Simulation summary

We ran SCAN+rVV10 on tetragonal NiZnGa in No. 131 and found that its conventional cell volume is 86.24 Å³ and its number of formula units Z is 2.

We ran SevenNet-0 (machine-learned potential) on tetragonal MgLu2SiO6 in No. 87 and found that its cell volume is 203.8 Å³ and its number of atoms in the cell is 20.

When rhombohedral FrRhF6 in No. 148 is calculated with DFT (PBEsol) (remark: doubtful: two programs disagree under PBEsol), the conventional cell volume (hexagonal axes) is 444.2 Å³ and the number of atoms in the cell is 24.

When rhombohedral Nb8Fe9Al7 in No. 166 is calculated with DFT (r2SCAN), the unit cell volume (hexagonal axes) is 1041 Å³ and the number of formula units Z is 3.

We ran DFT (r2SCAN) on orthorhombic Zn3S2Se in No. 36 and found that its conventional cell volume (Z = 4) is 494.3 Å³ and its volume per atom is 20.60 Å³.

When orthorhombic TaFeSi in No. 62 is calculated with r2SCAN+rVV10, the unit-cell volume (Z = 4) is 162.4 Å³.

We ran DFT (PBE) on BiFe2AlO6 in R3 and found that its conventional cell volume (hexagonal axes, Z = 3) is 338.6 Å³ and its volume per atom is 11.29 Å³.

We ran DFT (r2SCAN) on rhombohedral Sn5SSe2Te2 in No. 160 and found that its unit cell volume (hexagonal axes, 30 atoms) is 874.3 Å³ and its volume per atom is 29.14 Å³.

We ran r2SCAN+rVV10 on rhombohedral Ti3Bi2 in No. 166 and found that its unit cell volume (hexagonal axes) is 631.2 Å³ and its number of atoms in the cell is 30.

When tetragonal YSi3 in No. 139 is calculated with DFT (r2SCAN), the volume of the conventional unit cell is 565.1 Å³ and the number of formula units Z is 8.

We ran CHGNet 0.3.0 (machine-learned potential) on monoclinic Ge3SiO8 in No. 3 and found that its volume of the unit cell (12 atoms) is 109.2 Å³ and its volume per atom is 9.101 Å³.

We ran PET-OMat-S (machine-learned potential) on alumotantite (aluminum tantalate) and found that its conventional cell volume (24 atoms) is 246.9 Å³.

When monoclinic C10H10O2S2 in No. 15 is calculated with r2SCAN+rVV10, the unit-cell volume (96 atoms) is 972.2 Å³.

When tetragonal Sr3LaIn4 in No. 123 is calculated with SevenNet-0 (machine-learned potential), the volume of the conventional unit cell (Z = 1) is 263.8 Å³.

When C2H2ClN3 in Pca21 is calculated with r2SCAN+rVV10, the cell volume (32 atoms) is 372.8 Å³.

When monoclinic La4OsRhFe2Si8 in No. 8 is calculated with DFT (PBEsol), the cell volume (32 atoms) is 579.4 Å³.

We ran HSEsol on Zn23Be8SnTe32 in P-42m and found that its cell volume is 1713 Å³, its number of formula units Z is 1 and its volume per atom is 26.76 Å³.

We ran DFT (r2SCAN) on orthorhombic KYTi2O6 in No. 38 and found that its unit cell volume (20 atoms) is 235.0 Å³.

When BaZrN2 in P4/nmm is calculated with DFT (r2SCAN), the conventional cell volume is 146.2 Å³ and the number of formula units Z is 2.

We ran SCAN+rVV10 on WPt2 in Immm and found that its cell volume V is 88.10 Å³ and its number of atoms in the cell is 6.

We ran DFT (PBEsol) on hexagonal W5Ge3 in No. 193 and found that its volume of the unit cell is 241.6 Å³ and its number of atoms in the cell is 16.

When SrCaFeNbO6 in F-43m is calculated with DFT (PBE) (remark: not the ground state), the volume of the unit cell is 505.1 Å³ and the number of atoms in the cell is 40.

We ran r2SCAN+rVV10 on CsNa2Sb in Pmmn and found that its volume of the conventional unit cell is 304.2 Å³ and its number of formula units Z is 2.

When tetragonal BaPbSn2O6 in No. 107 is calculated with MACE-MPA-0 (machine-learned potential), the unit cell volume (Z = 2) is 290.9 Å³.